Simulation summary

HSE06 gives Mg on Hf's site next to Si on Hf's site in HfZrO4 (Pc) (an ordered alloy) (remark: some electrons of Mg_Hf–Si_Hf(-4) may be the host's own; Mg_Hf–Si_Hf(-4) may not be converged; some electrons of Si_Hf(-2) may be the host's own) a binding energy (positive if they attract) (Mg_Hf(-2) + Si_Hf(-2) → Mg_Hf–Si_Hf(-4)) of -0.05 eV.

r2SCAN predicts that La2CoInGa (P4/mmm) has a states at the Fermi level of 0.54 per eV per atom.

r²SCAN+rVV10 predicts that antifluorite K2ReCl6 (Fm-3m) has a mean spins with what they induce (Re) of 3 μB.

r2SCAN gives Ca2AuN (Cmcm) a shear modulus of 33.7 GPa, a Young's modulus of 86.2 GPa, a Poisson ratio of 0.28, a density of 6.15 g/cm³, a hydrostatic bulk modulus of 65.1 GPa and a universal anisotropy index of 0.38.

HSE06 gives BiGaSe3 (Ama2) a calculated least direct gap of 1.98 eV, a calculated band gap with spin-orbit coupling of 1.48 eV and a calculated least direct gap with spin-orbit coupling of 1.58 eV.

r²SCAN with HSE06 band edges predicts that F replacing O (F(O)) in monoclinic DyMoO₄Cl (C2/m, monoclinic) (8j position, fractional coordinates 0.2, 0.31, 0.15, at the defect's most favourable allowed chemical potentials) has a formation energy with Fermi level at valence band top (charge +1) of -1.10 eV and a formation energy with Fermi level at valence band top (charge 0) of 1.58 eV.

r²SCAN+rVV10 gives hexagonal LiAt (P6₃mc, hexagonal) a nearest neighbours (Li–At) of 2.84 Å.

HSE06+D3 predicts that C14H12N2Se4 (P-1) (at 2 GPa) has an electron effective mass of 0.89 m_e.

r²SCAN+rVV10 gives triclinic Hg₂SbF₆ (P1̄, triclinic) a shear modulus of 8 GPa and a Young's modulus of 21 GPa.

r²SCAN shifted to the HSE06 gap gives monoclinic Ag₃SnP₇ (P2₁/m, monoclinic) a refractive index at long wavelengths of 3.65, an electronic permittivity of 13.3, a refractive index at 589 nm of 4.98, a birefringence at long wavelengths of 0.219, a birefringence at 589 nm of 1.435 and an onset of direct absorption at 1 per μm of 1.46 eV.

MACE-MPA-0 (machine-learned potential) gives tetragonal YCo₂Ag (P4/mmm, tetragonal) a shear modulus (Hill average) of 40.84 GPa, a Young's modulus (Hill average) of 108.6 GPa, an elastic constant C11 of 153.9 GPa, an elastic constant C12 of 76.16 GPa, an elastic constant C13 of 94.35 GPa and an elastic constant C33 of 120.7 GPa.

r2SCAN predicts that hexagonal Zr₃Rh₂AuAl₃ (P6̄2m, hexagonal) has a states at Fermi level with spin-orbit coupling of 0.23 per eV per atom.

r²SCAN+rVV10 with HSE06 band edges gives Ba replacing K (Ba(K)) in monoclinic K₂AgAs₃Se₆ (P2₁/c, monoclinic) (4e site at (0.28, 0.63, 0.61), most favorable growth conditions for the defect) (remark: further charges may be stable) a formation energy with Fermi level in mid gap of 0.61 eV.

r²SCAN+rVV10 predicts that non-crystalline SiN₀.₀₈₇ (mass density 2.439 g cm⁻³) (remark: a learned potential made the glass) has a harmonic heat capacity (500 K) of 0.837 J/(g K) and a harmonic heat capacity (600 K) of 0.862 J/(g K).

r2SCAN predicts that trigonal Ru₅Pt₂Si₂Ge₂ (P3m1, trigonal) (P = 10 GPa) has a volume of 14.2 Å³/atom.

r2SCAN gives Sr6Y2Al4O15 (C2) a highest polar longitudinal frequency of 928 cm-1.

r²SCAN+rVV10 gives trigonal SrCl₂·6H₂O (P321, trigonal) a nearest neighbours (O–H) of 0.97 Å, a nearest neighbours (H–Cl) of 2.22 Å and a nearest neighbours (Sr–O) of 2.56 Å.

r2SCAN gives monoclinic La₂Pd₃Si₂ (C2/m, monoclinic) an elastic constant (C46) of -3.5 GPa.

r²SCAN, with independent particles gives hexagonal Zr₅In₃C (P6₃/mcm, hexagonal) a film's extinction coefficient k at 365 nm of 2.16 and a film's refractive index n at 365 nm of 2.28.

r2SCAN predicts that orthorhombic MgRu₂Al₁₀ (Cmcm, orthorhombic) has a resistivity times mean free path along worst axis of 46.8 ×10⁻¹⁶ Ω m².

HSE06 gives NiSi(212)/Si(001) interface with Sn substituted for Si (1.69×10¹⁴ cm⁻²) (remark: the contact is strongly strained; an idealized interface; the same calculation in r2SCAN failed its lab check) a segregation energy (from the interior of Si) of -0.53 eV, a segregation energy (from the interior of NiSi) of -0.87 eV and a partition energy (inside NiSi less inside Si) of 0.34 eV.

r2SCAN gives Ca2SnO4 (Pbam) a formation energy of -2.73 eV/atom.

r2SCAN predicts that Ca4Au5Zn2 (P2/m) has an interband ε2 (0.5 eV) of 83, an interband ε2 (0.75 eV) of 44, an interband ε2 (1 eV) of 26, an interband ε2 (1.25 eV) of 20, an interband ε2 (1.5 eV) of 16 and an interband ε2 (2 eV) of 11.

PBEsol predicts that triclinic BaSr₂TeSeS (P1, triclinic) (periodic 1/1 multilayer) has a formation energy of -1.96 eV/atom.